Computed values

crystal, symmetry, method, CIE L*, CIELAB a*, b*, chroma C*
rhombohedral Np2MnIr3, R-3m, r2SCAN, 81, 2, 4, 5
rhombohedral La3Pt4, R-3, r2SCAN, 76, 2, 4, 4